Task: estimate the GGA-PBE result for Mo6NiSe8 (space group R-3, No. 148).
Answer: unit cell volume (hexagonal axes, Z = 3) 903.7 Å³ and volume per atom 20.08 Å³

Q: What does r²SCAN+U give for CoAuF6 (space group P-1)?
A: The conventional cell volume is 109.8 Å³ and the number of atoms in the cell is 8.

Q: What does r2SCAN meta-GGA give for Pd3Te4 (space group P-3m1, No. 164)?
A: The conventional cell volume (7 atoms) is 161.4 Å³.

Q: What does r2SCAN meta-GGA give for Ti5TaPt2 (space group P-4m2, No. 115)?
A: The volume of the conventional unit cell is 129.0 Å³ and the number of formula units Z is 1.

Task: estimate the r2SCAN meta-GGA result for ScAlN2 (space group P3m1, No. 156).
Answer: unit cell volume (4 atoms) 45.12 Å³ and volume per atom 11.28 Å³

Q: What does PET-OMat-S (machine-learned potential) give for Cu2HgGeS2Te2 (space group C2, No. 5)?
A: The unit cell volume (16 atoms) is 394.3 Å³ and the volume per atom is 24.64 Å³.

Task: estimate the DFT-LDA result for Si5C (space group Imm2, No. 44).
Answer: cell volume 192.1 Å³ and number of formula units Z 2

Q: What does r²SCAN+rVV10 give for NiSe (space group P4_2/mmc, No. 131)?
A: The volume of the conventional unit cell is 72.97 Å³ and the number of atoms in the cell is 4.

Task: estimate the r2SCAN meta-GGA result for Ga3AlN3As (space group R3m, No. 160).
Answer: cell volume V (hexagonal axes) 326.5 Å³ and number of formula units Z 3

Q: What does GGA-PBEsol give for Al3GaP4S12Se4 (space group P1)?
A: The cell volume V is 548.6 Å³ and the number of atoms in the cell is 24.

Q: What does r²SCAN+rVV10 give for TlTaXeCl6 (space group F-43m, No. 216)?
A: The cell volume is 1071 Å³, the number of formula units Z is 4 and the volume per atom is 29.75 Å³.

Q: What does DFT-LDA give for CuHg2GaS4 (space group I-4, No. 82)?
A: The unit cell volume (Z = 2) is 336.3 Å³.

Q: What does r²SCAN-L give for Ti2Sn (space group P63/mmc)?
A: The unit cell volume (Z = 2) is 109.4 Å³.

Q: What does vdW-DF2 give for LaAlCO (space group P6_3mc, No. 186)?
A: The volume of the unit cell (Z = 2) is 130.9 Å³.

Task: estimate the r2SCAN meta-GGA result for GaAlPSb (space group P222_1, No. 17).
Answer: volume of the unit cell (8 atoms) 196.0 Å³

Q: What does GGA-PBEsol give for Pb3SSe2 (space group C2/c, No. 15)?
A: The unit cell volume is 660.3 Å³ and the number of atoms in the cell is 24.